## Ga3RuY3 in C2/m, #12
r²SCAN results
reflectance (450 nm): 44 %
reflectance (550 nm): 50 %
reflectance (633 nm): 51 %
reflectance (650 nm): 51 %

## Sn2Ca2As3 in C2/m, #12
r²SCAN+rVV10 results
field gradient Vzz (Ca): 2.31 ×10²¹ V/m²
field gradient's asymmetry (Ca): 0.03
quadrupole coupling size (Ca): 2.28 MHz
highest NQR line (Ca): 0.489 MHz
field gradient Vzz (Sn): -6.55 ×10²¹ V/m²
field gradient's asymmetry (Sn): 0.04

## LaIrGe in I41md
PBEsol + spin-orbit coupling results
superconducting gap: 0.073 meV
London penetration depth: 110 nm
coherence length: 640 nm
Sommerfeld coefficient with phonon enhancement: 4.2 mJ/(K² mol of formula units)
states of both spins at Fermi level: 0.40 per eV per atom
plasma energy: 2.3 eV

## layered perovskite Sr2MoO4 in I4/mmm
r²SCAN, from the optical spectrum results
plasma energy of the free electrons: 2.40 eV

## Al2ZnCu6 in C2/c, #15
r²SCAN results
field gradient Vzz (Zn): -1.16 ×10²¹ V/m²
field gradient's asymmetry (Zn): 0.43
quadrupole coupling size (Zn): 3.41 MHz
highest NQR line (Zn): 0.990 MHz
field gradient Vzz (Al): -0.45 ×10²¹ V/m²
field gradient's asymmetry (Al): 0.32

## Zn2Ba2O2TeSe in P3m1, #156
r²SCAN results
remark: signs depend on the cell's orientation
piezoelectric stress coefficient (e15): -0.26 C/m²
piezoelectric stress coefficient (e22): 0.13 C/m²
piezoelectric stress coefficient (e31): -0.10 C/m²
piezoelectric stress coefficient (e33): -0.12 C/m²

## BeZn2MgO4 in I-42m, #121, valence-band holes
HSE06 + spin-orbit coupling results
Seebeck coefficient at 600 K (doping 1e+18 per cm³): 760 μV/K
Seebeck coefficient at 600 K (doping 1e+19 per cm³): 562 μV/K
Seebeck coefficient at 600 K (doping 1e+20 per cm³): 366 μV/K
Seebeck coefficient at 600 K (doping 1e+21 per cm³): 190 μV/K

## Co2RhIrMo4 in P4/nmm, #129, (2+2) SL
PET-OMat-S (machine-learned potential) results
shear modulus (Hill average): 114.1 GPa
Young's modulus (Hill average): 297.9 GPa
Poisson's ratio (Hill average): 0.305
longitudinal speed of sound in a polycrystal: 5.855 km/s
transverse speed of sound in a polycrystal: 3.101 km/s
elastic Debye temperature: 428.8 K

## zircon-type HfSiO4, O-vacancy-assisted migration of O-site N, q = +1
RPA+ on r²SCAN's orbitals results
remark: In r2SCAN a form with the empty site further from the guest, or the host further rearranged, lies up to 0.4 eV below the lowest compact form; this method missed its lab check
migration barrier (along [1 0 0]): 2.24 eV

## ZrNiAgAl in P-6m2
EAM (force field) results
volume: 17.6 Å³ per atom

## CeCs2I2Br4 in I4/mmm, #139
r²SCAN+rVV10 shifted to the HSE06 gap results
refractive index at long wavelengths: 1.96
electronic permittivity: 3.85
refractive index at 589 nm: 2.13
birefringence at long wavelengths: 0.086
birefringence at 589 nm: 0.171
onset of direct absorption at 1 per μm: 2.41 eV

## BiAgRb2 in Cmcm, #63
r²SCAN+rVV10 results
calculated least direct gap slope with log volume: -2.73 eV
hydrostatic bulk modulus: 16.9 GPa